TiHoSi (No. 129); r2SCAN; spectral reflectance R(λ) at 450 nm 53 %; spectral reflectance R(λ) at 550 nm 47 %; spectral reflectance R(λ) at 633 nm 48 %; spectral reflectance R(λ) at 650 nm 47 %
Hg<sub>2</sub>Rb<sub>3</sub>F<sub>9</sub> (No. 164); r2SCAN; magnitude of the Hg spin magnetic moment with spin-orbit coupling 0.23 Bohr magnetons